First-principles data

| formula | space group | system | method | result |
|---|---|---|---|---|
| RbKHgO2 | I4mm | - | DFT (r2SCAN) | wavenumber of the lowest-lying optical phonon at the Brillouin zone centre (negative if imaginary) 63.92 cm-1; average lattice thermal conductivity at 300 K 1.823 W/(m·K); lattice contribution to the thermal conductivity normal to the c axis at 300 K 1.611 W/(m·K); κph ∥ c at 300 K 2.248 W/(m·K); κl,avg (300 K, no isotope scattering) 1.829 W/(m·K) |
| Zr3Ti3Ge2Sb | P-62m | - | MACE-MPA-0 (machine-learned potential) | wavenumber of the lowest-lying optical phonon at the Brillouin zone centre (negative if imaginary) 105.2 cm-1 |
| NbNi2 | Cmcm | - | SevenNet-0 (machine-learned potential) | wavenumber of the lowest-lying optical phonon at the Brillouin zone centre (negative if imaginary) 98.79 cm-1 |
| LuBrI2 | P21/m | +1.5% biaxial strain parallel to (010) | HSE06+D3(BJ) | wavenumber of the lowest-lying optical phonon at the Brillouin zone centre (negative if imaginary) 35.06 cm-1 |
| Pd3HfSe5 | R3 | - | DFT (PBEsol) | wavenumber of the lowest-lying optical phonon at the Brillouin zone centre (negative if imaginary) 62.86 cm-1 |
| CdI2-type HfS2 | - | at 4 gigapascals | HSE06+D3 | wavenumber of the lowest-lying optical phonon at the Brillouin zone centre (negative if imaginary) 170.9 cm-1 |
| Pt2Pd2Fe5 | C2/m | - | EAM (force field) | wavenumber of the lowest-lying optical phonon at the Brillouin zone centre (negative if imaginary) 79.54 cm-1 |
| CaNi3ZnAl | P2/m | - | hybrid DFT (HSE06) | wavenumber of the lowest-lying optical phonon at the Brillouin zone centre (negative if imaginary) 106.9 cm-1 |